{"formula": "Lu3K3Se4S2", "sg": "C2/m", "xc": "r²SCAN+D3(BJ)", "unit-cell volume [Å³]": 638.4, "number of atoms in the cell": 24, "volume per atom [Å³]": 26.60}
{"formula": "NiRuBaAs2", "sg": "I-4m2", "xc": "HSEsol+SOC", "conventional cell volume [Å³]": 196.2, "number of formula units Z": 2, "volume per atom [Å³]": 19.62}
{"formula": "CrVO3", "sg": "R3c", "xc": "r²SCAN+U", "unit-cell volume (hexagonal axes) [Å³]": 297.6, "number of formula units Z": 6, "volume per atom [Å³]": 9.920}
{"formula": "BiIn2Cu2", "sg": "P3m1", "xc": "DFT-PBE", "cell volume V [Å³]": 220.8, "number of formula units Z": 2, "volume per atom [Å³]": 22.08}
{"formula": "Cd2MgS2Se", "sg": "P3m1", "xc": "PET-OMAD-S (machine-learned potential)", "volume of the conventional unit cell [Å³]": 150.8, "number of formula units Z": 1}
{"formula": "SnCu4Sr2Ge3", "sg": "P-4m2", "xc": "DFT-r2SCAN", "conventional cell volume [Å³]": 192.6, "number of formula units Z": 1}
{"formula": "RhTa", "sg": "P4/mmm", "xc": "DFT-HSE06", "cell volume V (Z = 1) [Å³]": 30.99}
{"formula": "Cd3Hg2SSe4", "sg": "R3m", "xc": "DFT-r2SCAN", "conventional cell volume (hexagonal axes) [Å³]": 855.0, "number of formula units Z": 3}
{"formula": "AlGa3As4", "sg": "P3m1", "xc": "DFT-PBEsol", "unit-cell volume (16 atoms) [Å³]": 364.1}
{"formula": "KNi2Sb2P2", "sg": "Immm", "xc": "MACE-MPA-0 (machine-learned potential)", "cell volume (14 atoms) [Å³]": 321.4}
{"formula": "In4LuP5S20", "sg": "C2", "xc": "r²SCAN+rVV10", "volume of the unit cell [Å³]": 1449, "number of formula units Z": 2}
{"formula": "BaO", "sg": "P63/mmc", "xc": "r²SCAN+D3(BJ)-ATM", "volume of the unit cell (4 atoms) [Å³]": 98.63, "volume per atom [Å³]": 24.66}
{"formula": "Hf5PbBa4O15", "sg": "P4/mmm", "xc": "DFT-PBE", "cell volume (25 atoms) [Å³]": 366.5}
{"formula": "Fe2Ni3", "sg": "Immm", "xc": "EAM (force field)", "unit cell volume [Å³]": 112.1, "number of formula units Z": 2}
{"formula": "BaGdO", "sg": "P4/nmm", "xc": "DFT-r2SCAN", "unit-cell volume [Å³]": 208.6, "number of atoms in the cell": 6, "volume per atom [Å³]": 34.77}
{"formula": "CuLa", "sg": "Cmcm", "xc": "SevenNet-0 (machine-learned potential)", "remark": "doubtful: it relaxed to a cell whose proportions differ from the given one's by over 8%", "volume of the conventional unit cell (8 atoms) [Å³]": 199.8}
{"formula": "uranium oxysulphide (UOS)", "sg": "P4/nmm", "xc": "DFT-PBEsol", "cell volume (Z = 2) [Å³]": 92.60}
{"formula": "TiNiCu2", "sg": "P21/m", "xc": "r²SCAN+rVV10", "volume of the conventional unit cell [Å³]": 97.88, "number of formula units Z": 2}
{"formula": "NbTaB4", "sg": "Pmmm", "xc": "PET-OMat-S (machine-learned potential)", "unit cell volume [Å³]": 55.68, "number of formula units Z": 1}
{"formula": "AlCrP2", "sg": "I-42d", "xc": "DFT-r2SCAN", "cell volume (Z = 4) [Å³]": 324.8}
{"formula": "CuNCO", "sg": "Cmcm", "xc": "HSE06+D3(BJ)", "cell volume V [Å³]": 206.7, "number of formula units Z": 4}
{"formula": "Be5Hf", "sg": "P6/mmm", "xc": "DFT-r2SCAN", "cell volume V [Å³]": 60.72, "number of formula units Z": 1}
{"formula": "Al4NiCo3", "sg": "Im-3m", "xc": "DFT-PBEsol", "unit cell volume [Å³]": 182.3, "number of atoms in the cell": 16}
{"formula": "SrBaO4", "sg": "Cmmm", "xc": "DFT-r2SCAN", "cell volume V (12 atoms) [Å³]": 184.4}